CrMnFeC (Pna21), (101) surface; r²SCAN; surface energy: 2.17 J/m2
K2Zr2O5 (C2/m); HSE; calculated smallest direct gap: 5.272 eV; median energy of the optical transitions: 10.02 eV
cesium actinium niobium oxide (CsAcNb2O7) (P4/mmm, tetragonal); r²SCAN; nearest neighbours (Nb–O): 1.77 Å; nearest neighbours (Ac–O): 2.75 Å; nearest neighbours (Cs–O): 3.21 Å
Sr-Ca-Au compound SrCa4Au5 (P4/mmm, tetragonal); r²SCAN; elastic constant (C11): 78.3 GPa; elastic constant (C12): 40.5 GPa; elastic constant (C13): 40.3 GPa; elastic constant (C33): 80.3 GPa; elastic constant (C44): 23.4 GPa; elastic constant (C66): 21.6 GPa
CdAl4As4S (R3m); r²SCAN+rVV10; net moment: 0.00 μB/atom
Nb-Zn compound NbZn13 (C2/m, monoclinic); r²SCAN; wavelength (dip in reflectance): 520 nm; reflectance (dip in reflectance): 60 %
Mo-Pt-Al compound MoPt3Al2 (P4/mmm, tetragonal), with the lattice vectors of MoRh3Al2; PET-OMat-S (machine-learned potential); lowest optical phonon at the zone centre (negative if imaginary): 74.03 cm⁻¹
strontium zinc oxide (SrZnO2) (R-3m, rhombohedral), ε_biax = +1% in the (10-10) plane; GGA-PBEsol; lowest optical phonon at the zone centre (negative if imaginary): 116.4 cm⁻¹; mean electronic relative permittivity: 3.439; long-wavelength refractive index (mean over directions): 1.855
RbNaIn2Br8 (I-4m2); r²SCAN+rVV10; quadrupole coupling size (Na): 0.758 MHz; highest NQR line (Na): 0.379 MHz
barium vanadium oxide (BaV4O9) (P2/c, monoclinic); r²SCAN+U; electron density of states mass: 16 m_e; effective density of conduction states at 300 K: 1.6e+21 per cm³; distance to the next conduction band of its spin: 0.00 eV; hole mass: 3.6 m_e; hole density of states mass: 5.3 m_e; effective density of valence states at 300 K: 3e+20 per cm³
ytterbium copper antimonide (YbCuSb) (P6_3/mmc, hexagonal); r²SCAN+SOC (remark: The undoped crystal's own electrons and holes change the coefficient by 10 μV/K or more up to 10²¹ per cm³ at 300 K, up to 10²¹ at 600 K and up to 10²¹ at 900 K, and the second set's often at heavier doping and lower temperature too. Those values, of which some even have their sign reversed, hang on the overlap, and on giving electrons and holes the same relaxation time. r2SCAN can close a real gap); undoped conductivity over relaxation time (a, 300 K): 100 ×10¹⁸ per Ω m s; undoped conductivity over relaxation time (a, 600 K): 150 ×10¹⁸ per Ω m s; undoped conductivity over relaxation time (a, 900 K): 190 ×10¹⁸ per Ω m s; undoped conductivity over relaxation time (c, 300 K): 18 ×10¹⁸ per Ω m s; undoped conductivity over relaxation time (c, 600 K): 29 ×10¹⁸ per Ω m s; undoped conductivity over relaxation time (c, 900 K): 56 ×10¹⁸ per Ω m s
TlPbI3 (Cmcm); HSE06+D3; calculated least direct gap: 2.76 eV; vs measured: band gap = 2.3 eV
Mg-Pd-Ga compound MgPd6Ga8, thin (10-11)-oriented layer, ~12 Å thick, indexed on the ordered crystal's axes, outermost Ga replaced by Sn; GGA-PBEsol; work function: 4.55 eV
C26H26Cd2N4O10 (P-1, triclinic); r²SCAN+rVV10; layer thickness between outermost nuclei: 9.55 Å; layer spacing in the crystal: 7.58 Å; shortest contact between layers: 1.71 Å
sodium manganese chloride (Na2MnCl4) (Pbam, orthorhombic); r²SCAN+U; energy of formation: -1.89 eV/atom
Ba8PtSi2O14 (C2/m, monoclinic); r²SCAN; powder d: 0.00 pm/V; largest d with pump and harmonic polarised alike: 0.00 pm/V
zinc molybdenum fluoride (ZnMoF6) (R-3, rhombohedral); r²SCAN+U; site moments (Mo): 1.13 μB
Ba2SeF2 (I4/mmm, tetragonal), absolute temperature 600 K; r²SCAN+rVV10; lattice thermal conductivity: 1.9 W/(m K); isotopically pure lattice thermal conductivity: 1.9 W/(m K); lattice thermal conductivity in 100 nm grains: 1.6 W/(m K); lattice thermal diffusivity: 1.1 mm²/s; isochoric heat capacity: 1.70 MJ/(m³ K); heat capacity weighted anharmonic linewidth percent of frequency: 4.4
Zr-Os-Cu compound Zr3OsCu (Cmcm, orthorhombic); r²SCAN; states at the Fermi level: 0.80 per eV per atom
cesium copper titanium sulfide (CsCu3TiS4) (P2_1/m, monoclinic); r²SCAN; mean Bader charge (Cs): 0.85 e; mean Bader charge (Cu): 0.47 e; mean Bader charge (Ti): 1.70 e; mean Bader charge (S): -0.99 e
Cr-Rh-Ir compound Cr2Rh3Ir3 (P-6m2, hexagonal), iridium-193 Mössbauer spectra; r²SCAN; isomer shift against Ir metal (Ir): 0.84 mm/s
HgCdSeTe (P3m1, trigonal); SOGGA; volume: 31.1 Å³/atom
calcium nickel silicide (CaNi2Si) (P6_3/mmc, hexagonal); r²SCAN; highest phonon energy: 50 meV
lanthanum yttrium antimonide (LaY4Sb5) (Immm, orthorhombic); r²SCAN+rVV10 (remark: metallic, and in good metals electrons carry most of the heat); bulk over shear modulus: 1.64; longitudinal sound speed: 4.39 km/s; transverse sound speed: 2.55 km/s; mean sound speed: 2.82 km/s; Debye temperature: 269 K; minimum lattice thermal conductivity: 0.54 W/(m K)